Simulation summary

GaInPSb (#160)
functional: SevenNet-l3i5 (machine-learned potential)
conventional cell volume (hexagonal axes): 338.6 Å³
number of formula units Z: 3

SiBr4 (I-43m)
functional: HSE06+D3
volume of the unit cell: 441.5 Å³
number of formula units Z: 2

SnMn₁₆Ge (#12)
functional: PBEsol
cell volume: 399.1 Å³
number of atoms in the cell: 36
volume per atom: 11.09 Å³

Hf3TiRh4Si4 (Pm)
functional: PET-OMat-S (machine-learned potential)
volume of the conventional unit cell: 186.6 Å³
number of formula units Z: 1

IrMo (#123)
functional: r2SCAN
unit-cell volume (Z = 1): 29.51 Å³

rocksalt hafnium(III) nitride (#225)
functional: AM05
unit cell volume: 91.29 Å³
number of atoms in the cell: 8

K₉Rb₃SiTe₃F₁₀ (#155)
functional: HSE06
volume of the unit cell (hexagonal axes, 78 atoms): 1905 Å³

InCsCl₃ (#225)
functional: HSEsol
unit-cell volume (40 atoms): 1298 Å³

SnGeSi2O8 (Cmm2)
functional: LDA
unit cell volume: 219.7 Å³
number of formula units Z: 2

Eu₃Sb₄S₉ (#62)
functional: HSE06
unit cell volume (Z = 4): 1600 Å³

Sn₃P₂Se₆ (#147)
functional: PBEsol
cell volume V (11 atoms): 290.8 Å³

In₂NiAgAu₂ (#5)
functional: LDA
volume of the conventional unit cell: 206.8 Å³
number of formula units Z: 2

PtRuO₄ (#65)
functional: AM05
unit cell volume (Z = 2): 126.7 Å³

InGaNBi (P3m1)
functional: AM05
unit-cell volume (Z = 1): 90.30 Å³

CdZn2O3 (R3)
functional: SevenNet-0 (machine-learned potential)
unit cell volume (hexagonal axes, Z = 6): 498.0 Å³

La₂CuGeAl₆ (#99)
functional: PBEsol
unit cell volume (10 atoms): 197.4 Å³

NaCl-type dysprosium monoarsenide
functional: r2SCAN
unit cell volume (8 atoms): 195.4 Å³

AlIn₂Pd₂ (#164)
functional: r2SCAN
unit cell volume (Z = 1): 92.20 Å³

B₂NSb (#160)
functional: LDA
volume of the conventional unit cell (hexagonal axes, 24 atoms): 279.3 Å³

BiRuY (#216)
functional: PBE
unit cell volume (12 atoms): 295.2 Å³
volume per atom: 24.60 Å³

SiSn (#156)
functional: PW91
volume of the conventional unit cell: 169.8 Å³
number of formula units Z: 3

Pd₂RhFe (#99)
functional: r2SCAN
volume of the conventional unit cell: 57.00 Å³
number of formula units Z: 1

TaInF₃ (#1)
functional: r2SCAN
cell volume V (80 atoms): 1400 Å³

InAl2B2BiSb4 (Imm2)
functional: MACE-MPA-0 (machine-learned potential)
volume of the conventional unit cell (Z = 2): 517.6 Å³
volume per atom: 25.88 Å³